Calculated properties

TaCrSe$_{5}$ (P2$_{1}$/m) by r2SCAN+rVV10 → E above hull 0.0 meV/atom, cohesive energy 4.40 eV/atom, density of states at the Fermi level 0.19 per eV per atom, γ$_{bare}$ 3.08 mJ/(mol K²), crystal density 6.91 g/cc, ΔH$_{f}$ (incl. SOC) -0.736 eV/atom
SnAuPdNi (F-43m) by r2SCAN → E above hull 96 meV/atom, cohesive energy 4.03 eV/atom, density of states at the Fermi level 0.44 per eV per atom, γ$_{bare}$ 4.12 mJ/(mol K²), crystal density 12.68 g/cc, ΔH$_{f}$ (incl. SOC) -0.170 eV/atom
Sc$_{5}$Se$_{7}$ (C2/m) by r2SCAN → E above hull 67 meV/atom, cohesive energy 5.05 eV/atom, density of states at the Fermi level 0.23 per eV per atom, γ$_{bare}$ 6.6 mJ/(mol K²), crystal density 4.84 g/cc
Zn$_{9}$Co$_{2}$Y$_{3}$ (Immm) by r2SCAN → E above hull 60 meV/atom, cohesive energy 2.79 eV/atom, density of states at the Fermi level 0.55 per eV per atom, γ$_{bare}$ 17.9 mJ/(mol K²), crystal density 6.80 g/cc
SnVSe$_{3}$Te (Pm), on the lattice of VPtSe3Te by PBEsol+DMFT → Sommerfeld coefficient 34.386 mJ/(mol K²)
Ni$_{2}$FeTa (I4/mmm) by PBEsol+DMFT → Sommerfeld coefficient 40.80 mJ/(mol K²)
Os2B3 (P63/mmc) by PET-OMAD-S (machine-learned potential) → lowest ω$_{opt}$(Γ) (< 0 if imaginary) 88.76 1/cm, direction-averaged CLTE at 300 K 4.068 ppm/K, α$_{⊥c}$(300 K) 3.072 ppm/K, linear thermal expansivity along c at 300 K 6.059 ppm/K, Gruneisen gamma at 300 K 1.325, constant-pressure heat capacity at 300 K 84.65 J/(mol K)
Ga$_{5}$Rh$_{3}$Ca$_{2}$ (Ibam) by r2SCAN → E above hull 1 meV/atom, cohesive energy 4.19 eV/atom, density of states at the Fermi level 0.53 per eV per atom, γ$_{bare}$ 12.6 mJ/(mol K²), crystal density 6.81 g/cc
MnCs$_{2}$Te$_{2}$ (Ibam) by r2SCAN+rVV10 → isochoric molar heat capacity at 50 K 80.5 J/(mol K), isochoric molar heat capacity at 100 K 107.5 J/(mol K), isochoric molar heat capacity at 200 K 119.5 J/(mol K), isochoric molar heat capacity at 298 K 122.5 J/(mol K), isochoric molar heat capacity at 600 K 124.0 J/(mol K), isochoric molar heat capacity at 1000 K 124.5 J/(mol K)
Pb$_{4}$AsPCl$_{2}$ (P2/m) by r2SCAN+rVV10 → E above hull 1 meV/atom, cohesive energy 3.30 eV/atom, density of states at the Fermi level 0.013 per eV per atom, γ$_{bare}$ 0.24 mJ/(mol K²), crystal density 7.40 g/cc, ΔH$_{f}$ (incl. SOC) -0.510 eV/atom
ZnRh$_{12}$B$_{6}$ (Im-3) by r2SCAN → E above hull 35 meV/atom, cohesive energy 5.78 eV/atom, density of states at the Fermi level 0.76 per eV per atom, γ$_{bare}$ 34.2 mJ/(mol K²), crystal density 10.44 g/cc
SnTiO3 (P21/m) by r2SCAN → lowest ω$_{opt}$(Γ) (< 0 if imaginary) 49.85 1/cm, direction-averaged CLTE at 300 K 6.306 ppm/K, Gruneisen gamma at 300 K 0.338, constant-pressure heat capacity at 300 K 98.05 J/(mol K), entropy at 298.15 K 113.75 J/(mol K)